With r2SCAN+rVV10, we obtain for CuS2SeSi in C2/m, no. 12 a volume of the unit cell of 411.3 Å³ and a number of formula units Z of 4.

With SevenNet-0 (machine-learned potential), we obtain for CuGeV2 in Ama2, no. 40 a unit cell volume (Z = 4) of 213.9 Å³.